Calculated properties

At the r²SCAN level, KH$_{2}$C$_{10}$O$_{8}$S$_{4}$ (P$\bar{1}$) shows a lattice vibrational free energy at 50 K of 123 meV/atom, a lattice vibrational free energy at 100 K of 121 meV/atom, a lattice vibrational free energy at 200 K of 111 meV/atom, a lattice vibrational free energy at 298 K of 96 meV/atom, a lattice vibrational free energy at 600 K of 24 meV/atom and a lattice vibrational free energy at 1000 K of -118 meV/atom.
According to r2SCAN+rVV10, K$_{4}$RhSbCl$_{12}$ (P4/mmm) has an electron occupation of the 5p subshell per antimony atom of 2.2, an electron occupation of the 3p subshell per chlorine atom of 5.5 and a mean energy of the filled chlorine 3p states measured from the valence band edge of -3.01 eV.
At the HSE level, lithium at the calcium position (LiCa) in aragonite CaCO$_{3}$ (remark: further charges may be stable) shows an acceptor ionization energy (0/-) of 0.69 eV and a (0/-) CTL below the CBM of 5.53 eV.
According to r2SCAN+rVV10, TiTaTe$_{4}$ (P2/m) has a shear modulus G of 23 GPa and an E-modulus of 56 GPa.